Simulation summary

Crystal & Space group & Theory & Energy above the ground-state hull [meV atom⁻¹] & Energy of cohesion [eV atom⁻¹] & ρ_calc [g/cm³] & SOC-corrected formation energy [eV atom⁻¹] \\
\hline
S₄Tl₂U & Pbam, #55 & r2SCAN+rVV10 & 41 & 4.25 & 6.71 & -0.939 \\